DD-RSH-CAM gives S (C2221) a calculated band gap of 2.96 eV. In experiments on S (native sulfur, Fddd), the band gap is 2.6 eV (approximate).

HISS+SOC predicts that Ag1 Au1 Mg2 (P4/mmm) has a calculated band gap of 0.00 eV.

HSE06 predicts that a Ge1 Pd5 Ru1 Si2(110) slab (Amm2) (6.9 Å thick) has a calculated band gap of 0.00 eV.

HSE06 gives C8H9NS (P21/c) a calculated band gap of 4.07 eV.